| Formula | Symmetry | Case | Method | Remark | Result |
|---|---|---|---|---|---|
| La6As5Se | C2/m | - | r²SCAN+rVV10 | - | mean interband ε2 from 800 to 2500 nm 0.60 |
| amorphous Hf88Mg12 oxide | - | - | r²SCAN+rVV10 | a learned potential made the glass; this method failed its lab check; its conductivities tend to be low | Allen-Feldman thermal conductivity (100 K) 0.401 W/(m K); Allen-Feldman thermal conductivity (150 K) 0.557 W/(m K); Allen-Feldman thermal conductivity (200 K) 0.677 W/(m K); Allen-Feldman thermal conductivity (250 K) 0.765 W/(m K); Allen-Feldman thermal conductivity (400 K) 0.908 W/(m K); Allen-Feldman thermal conductivity (500 K) 0.952 W/(m K) |
| HfZrO4 | Cmmm | - | r²SCAN | - | rms displacement at 298 K (Hf, a) 0.059 Å; rms displacement at 298 K (Hf, b) 0.067 Å; rms displacement at 298 K (Hf, c) 0.053 Å; rms displacement at 298 K (Zr, a) 0.073 Å; rms displacement at 298 K (Zr, b) 0.060 Å; rms displacement at 298 K (Zr, c) 0.053 Å |
| InCr(BF4)F2 | P1 | - | GW (G₀W₀@r²SCAN) | - | calculated least direct gap 5.21 eV; calculated band gap with spin-orbit coupling 5.06 eV; distance between the two spins' valence tops 1.46 eV; distance between the two spins' conduction bottoms 0.00 eV; quasiparticle weight at valence top 0.73; quasiparticle weight at conduction bottom 0.80 |
| silicon-carbon-oxygen-hydrogen glass (11 at.% Si, 56 at.% C, 5 at.% O and 28 at.% H, 1.690 g/cc) | - | - | r²SCAN+rVV10 | a learned potential made the glass; this method failed its lab check; its conductivities tend to be low | Allen-Feldman thermal conductivity (600 K) 0.785 W/(m K) |
| K7CaGd2B15O30 | R32 | - | r²SCAN | - | energy above hull 6 meV/atom; cohesive energy 6.25 eV/atom; density 2.71 g/cm³ |
| BaCu2SnTe4 | P3121 | temperature: 300 | r²SCAN+rVV10 | - | lattice thermal conductivity along c at 300 K by the Boltzmann equation in r2SCAN 0.76 W/(m K) |
| Pt2P | P4/mmm | - | MACE-MPA-0 (machine-learned potential) | - | elastic Debye temperature 201.2 K |
| LiHfIrGe | F-43m | - | RPA@r²SCAN | - | formation energy -0.75 eV/atom |
| Y5Ni3 | P63/mcm | - | r²SCAN | - | magnetic moment 0.00 μB/atom |
| LiCuAl2Se2S2 | C2 | 1 + 1 superlattice | GGA-PBEsol | - | electron effective mass 0.25 m_e |
| Y2ZnO4 | C2/m | Zn_Y, site multiplicity 4, Wyckoff letter i, coordinates 0.11, 0, 0.45 | r²SCAN with HSE06 band edges | - | zero phonon line (electron capture at charge 0) 3.50 eV; relaxation energy (electron capture at charge 0) 1.28 eV; mean phonon energy (electron capture at charge 0) 53 meV; lower bound on the Huang Rhys factor (electron capture at charge 0) 24.3; classical barrier to nonradiative capture (electron capture at charge 0) 0.96 eV; emission peak if radiative (electron capture at charge 0) 2.22 eV |